CaSrRu₂O₆ (Imm2) was studied in PBE, where its volume of the unit cell equals 242.1 Å³ and its number of formula units Z equals 2.

ZrS (P6₃mc) was studied in PET-OMat-S (machine-learned potential), where its volume of the unit cell equals 86.90 Å³ and its number of formula units Z equals 2.

Ba₃HfSe₅ (Pnma) was studied in r²SCAN, where its volume of the unit cell equals 1227 Å³ and its number of formula units Z equals 4.

Within r²SCAN, Mn₂NbSb (I4/mmm) is found to have a volume of the unit cell (Z = 2) of 137.8 Å³ and a volume per atom of 17.22 Å³.

Ti₂Fe₃As₂ (R3m) was studied in r²SCAN, where its volume of the unit cell (hexagonal axes, 21 atoms) equals 270.4 Å³.

Within r2SCAN+rVV10, SrYCuTeSe₂ (Cmcm) is found to have a volume of the unit cell of 637.4 Å³ and a number of formula units Z of 4.

Mg₂ZrGeO₆ (R3) was studied in r²SCAN, where its volume of the unit cell (hexagonal axes, Z = 3) equals 315.0 Å³ and its volume per atom equals 10.50 Å³.

Within r²SCAN, CaBiSeS (R3m) is found to have a volume of the unit cell (hexagonal axes) of 317.0 Å³, a number of formula units Z of 3 and a volume per atom of 26.42 Å³.

Fe4Ni (Fmmm) was studied in r²SCAN, where its volume of the unit cell (Z = 4) equals 230.4 Å³.

Nb₃Cu₂Al₄ (C2/m) was studied in PBEsol, where its volume of the unit cell (Z = 2) equals 273.4 Å³.

Within r²SCAN, ZnRh₂O₄ (Fd3̄m) is found to have a volume of the unit cell of 619.4 Å³ and a number of formula units Z of 8.

Within HSE06+D3, ZrSn₂S₂Se₄ (C2/m) is found to have a volume of the unit cell of 461.3 Å³ and a number of atoms in the cell of 18.

Within r²SCAN, K₃Ag₃As₂ (R3̄m) is found to have a volume of the unit cell (hexagonal axes, Z = 3) of 662.9 Å³.

Within r2SCAN+rVV10, norsethite BaMg(CO₃)₂ (R3̄c) is found to have a volume of the unit cell (hexagonal axes) of 719.4 Å³ and a number of formula units Z of 6.

Within optB88-vdW, orthorhombic PdS2 (Pbca) is found to have a volume of the unit cell of 229.3 Å³ and a number of atoms in the cell of 12.

ZrTaSb (Pnma) was studied in r²SCAN, where its volume of the unit cell (12 atoms) equals 249.8 Å³.

Within r²SCAN, ThSbSe (Immm) is found to have a volume of the unit cell of 354.0 Å³, a number of formula units Z of 4 and a volume per atom of 29.50 Å³.

Within PBEsol, Au₆ZnGa (P6̄m2) is found to have a volume of the unit cell (Z = 1) of 133.1 Å³.

Pt₈Pb (I4/mmm) was studied in r²SCAN, where its volume of the unit cell (18 atoms) equals 290.0 Å³.

Pb₂FeO₂F₂ (I4/mmm) was studied in PET-OMat-S (machine-learned potential), where its volume of the unit cell (14 atoms) equals 226.6 Å³ and its volume per atom equals 16.18 Å³.

Within PET-OMAD-S (machine-learned potential), Sr₃As₂ (P3̄m1) is found to have a volume of the unit cell (5 atoms) of 157.6 Å³.

RuIr₃Ga₄ (Im3̄m) was studied in r²SCAN, where its volume of the unit cell equals 219.7 Å³ and its number of formula units Z equals 2.

K₂SeBr₆ (Fm3̄m) was studied in PBE, where its volume of the unit cell equals 1231 Å³ and its number of formula units Z equals 4.

Within MS1, Hf₂CSi (Pmn2₁) is found to have a volume of the unit cell (Z = 2) of 126.1 Å³ and a volume per atom of 15.77 Å³.

BaPtO₃ (P6₃mc) was studied in PBEsol, where its volume of the unit cell (Z = 2) equals 153.5 Å³.

Within r2SCAN+rVV10, LiCa₄Ni (C2/c) is found to have a volume of the unit cell (Z = 4) of 748.6 Å³.

Within r²SCAN, Sr₂CaBN₃ (P4/mmm) is found to have a volume of the unit cell (7 atoms) of 116.3 Å³.

Within r²SCAN, LaPd₄Al₃ (R3̄m) is found to have a volume of the unit cell (hexagonal axes, Z = 3) of 425.0 Å³ and a volume per atom of 17.71 Å³.

Within r²SCAN, Mn₂Al₂HfON₄ (R3m) is found to have a volume of the unit cell (hexagonal axes) of 347.4 Å³ and a number of atoms in the cell of 30.

Ba₂TiO₄ (I4/mmm) was studied in r²SCAN, where its volume of the unit cell equals 214.2 Å³, its number of atoms in the cell equals 14 and its volume per atom equals 15.30 Å³.

CdHgVO4 (Cm) was studied in PET-OMat-S (machine-learned potential), where its volume of the unit cell equals 201.7 Å³, its number of atoms in the cell equals 14 and its volume per atom equals 14.41 Å³.

Within r2SCAN+rVV10, Mg₃O₂S (Pmmn) is found to have a volume of the unit cell (Z = 2) of 146.0 Å³.